Within HSE06, DyPtAu (P-62m) is found to have a bulk modulus in HSE06 of 122 GPa, a shear modulus in HSE06 of 34 GPa and a Young's modulus in HSE06 of 93 GPa. Al2MgGeN4 (I-42m) was studied in HSE06, where its bulk modulus in HSE06 equals 191 GPa, its shear modulus in HSE06 equals 109 GPa and its Young's modulus in HSE06 equals 275 GPa.